DFT results

Ir2 Pt5 Rh5 in C2/m, No. 12 / r2SCAN meta-GGA / 4d-projected electron count per Rh site in the occupied bands: 8.2 / mean energy of the filled rhodium 4d states measured from the Fermi level: -3.01 eV / 5d-projected electron count per Ir site in the occupied bands: 7.8 / mean energy of the filled iridium 5d states measured from the Fermi level: -3.44 eV / 5d-projected electron count per Pt site in the occupied bands: 8.8 / mean energy of the filled platinum 5d states measured from the Fermi level: -4.00 eV
Sc6Pd2In in Immm / r2SCAN meta-GGA / 5p-projected electron count per In site in the occupied bands: 3.0 / mean energy of the filled indium 5p states measured from the Fermi level: -2.04 eV
Ag1 F6 Pd1 Tl1 in P4₂nm, No. 102 / r2SCAN meta-GGA / 6s-projected electron count per Tl site in the occupied bands: 1.8 / occupied Tl 6s band center relative to the valence band maximum: -1.99 eV / 6p-projected electron count per Tl site in the occupied bands: 0.4 / occupied Tl 6p band center relative to the valence band maximum: -3.97 eV / 4d-projected electron count per Ag site in the occupied bands: 9.9 / occupied Ag 4d band center relative to the valence band maximum: -1.22 eV
K3LaEr2Se6 in C2/m / r²SCAN+rVV10 / 3p-projected electron count per K site in the occupied bands: 6.0 / occupied K 3p band center relative to the valence band maximum: -13.05 eV / 5d-projected electron count per La site in the occupied bands: 1.8 / 4f-projected electron count per La site in the occupied bands: 0.2 / occupied La 4f band center relative to the valence band maximum: -0.86 eV / 5d-projected electron count per Er site in the occupied bands: 1.8
Ag1 Br6 Ce1 Rb1 in P3̄1c, No. 163 / r²SCAN+rVV10 / 4p-projected electron count per Rb site in the occupied bands: 6.0 / occupied Rb 4p band center relative to the valence band maximum: -9.66 eV / 4d-projected electron count per Ag site in the occupied bands: 9.9 / occupied Ag 4d band center relative to the valence band maximum: -1.96 eV / 5d-projected electron count per Ce site in the occupied bands: 2.0 / 4f-projected electron count per Ce site in the occupied bands: 1.0
Ba1 Co1 Er2 O5 in Pnma, No. 62 / r²SCAN+U / 5p-projected electron count per Ba site in the occupied bands: 5.8 / occupied Ba 5p band center relative to the valence band maximum: -11.56 eV / 5d-projected electron count per Er site in the occupied bands: 1.3 / occupied Er 5d band center relative to the valence band maximum: -3.22 eV / 3d-projected electron count per Co site in the occupied bands: 7.2 / occupied Co 3d band center relative to the valence band maximum: -2.92 eV
Bi1 In1 Mo1 O6 in P3̄1c, No. 163 / r2SCAN meta-GGA / 6s-projected electron count per Bi site in the occupied bands: 1.8 / occupied Bi 6s band center relative to the valence band maximum: -8.66 eV / 6p-projected electron count per Bi site in the occupied bands: 1.1 / occupied Bi 6p band center relative to the valence band maximum: -4.43 eV / 5s-projected electron count per In site in the occupied bands: 0.5 / occupied In 5s band center relative to the valence band maximum: -5.67 eV
HfZr2Au4Sn4 in I-42m / r2SCAN meta-GGA / 5s-projected electron count per Sn site in the occupied bands: 1.5 / occupied Sn 5s band center relative to the valence band maximum: -7.54 eV / 5p-projected electron count per Sn site in the occupied bands: 3.1 / occupied Sn 5p band center relative to the valence band maximum: -2.67 eV
Zr2IrGa8 in P4/mmm / r2SCAN meta-GGA / 4p-projected electron count per Ga site in the occupied bands: 2.0 / mean energy of the filled gallium 4p states measured from the Fermi level: -4.21 eV
shandite-type Pd₃Pb₂S₂ / r2SCAN meta-GGA / 4d-projected electron count per Pd site in the occupied bands: 9.2 / mean energy of the filled palladium 4d states measured from the Fermi level: -3.02 eV / 6s-projected electron count per Pb site in the occupied bands: 1.8 / mean energy of the filled lead 6s states measured from the Fermi level: -8.20 eV / 6p-projected electron count per Pb site in the occupied bands: 1.9 / mean energy of the filled lead 6p states measured from the Fermi level: -3.32 eV
C₃H₈AgN₅O₂ in P2₁, No. 4 / r²SCAN+rVV10 / 4d-projected electron count per Ag site in the occupied bands: 9.8 / occupied Ag 4d band center relative to the valence band maximum: -2.39 eV / 2p-projected electron count per C site in the occupied bands: 2.1 / occupied C 2p band center relative to the valence band maximum: -5.67 eV / 2p-projected electron count per O site in the occupied bands: 4.6 / occupied O 2p band center relative to the valence band maximum: -3.64 eV
Ba1 In2 Pt1 Zn1 in P4/nmm, No. 129 / r2SCAN meta-GGA / 5s-projected electron count per In site in the occupied bands: 1.4 / mean energy of the filled indium 5s states measured from the Fermi level: -5.49 eV / 5p-projected electron count per In site in the occupied bands: 2.5 / mean energy of the filled indium 5p states measured from the Fermi level: -2.47 eV
ZrTiRh in Imma / r2SCAN meta-GGA / 4d-projected electron count per Zr site in the occupied bands: 3.0 / mean energy of the filled zirconium 4d states measured from the Fermi level: -1.81 eV / 3d-projected electron count per Ti site in the occupied bands: 2.9 / mean energy of the filled titanium 3d states measured from the Fermi level: -1.75 eV / 4d-projected electron count per Rh site in the occupied bands: 8.2 / mean energy of the filled rhodium 4d states measured from the Fermi level: -3.20 eV
As2 Hf3 Zr2 in C2/m, No. 12 / r2SCAN meta-GGA / 4p-projected electron count per As site in the occupied bands: 3.7 / mean energy of the filled arsenic 4p states measured from the Fermi level: -4.35 eV
MgIr in Cmmm / r2SCAN meta-GGA / 5d-projected electron count per Ir site in the occupied bands: 8.4 / mean energy of the filled iridium 5d states measured from the Fermi level: -2.68 eV
In1 Na4 O8 Tl3 in R3̄m, No. 166 / r2SCAN meta-GGA / 5p-projected electron count per In site in the occupied bands: 0.8 / occupied In 5p band center relative to the valence band maximum: -2.57 eV / 2p-projected electron count per O site in the occupied bands: 5.0 / occupied O 2p band center relative to the valence band maximum: -1.59 eV